## HfZrO4 (Pc), Mg on Hf's site next to Sr on Hf's site, an ordered alloy
HSE06 hybrid DFT results
remark: the host may rearrange around Mg_Hf–Sr_Hf(-2)
M<sub>tot</sub> (q = -2): 0 μ_B

## GaN, C–Ca defect pair (C<sub>Ga</sub>–Ca<sub>Ga</sub>)
HSE06 hybrid DFT results
M<sub>tot</sub> (q = +1): 1 μ_B
M<sub>tot</sub> (q = 0): 0 μ_B